Computed values

crystal, symmetry, method, result
yttrium titanium carbide (YTiC2), P63/mmc, r2SCAN, partial DOS of Y 4d states at EF per eV and Y atom 0.53; partial DOS of Ti 3d states at EF per eV and Ti atom 0.63; partial DOS of C 2p states at EF per eV and C atom 0.046
Chevrel-phase BiMo6Se8, -, r2SCAN, partial DOS of Bi 6s states at EF per eV and Bi atom 0.006; partial DOS of Bi 6p states at EF per eV and Bi atom 0.33; partial DOS of Mo 4d states at EF per eV and Mo atom 0.75; partial DOS of Se 4p states at EF per eV and Se atom 0.24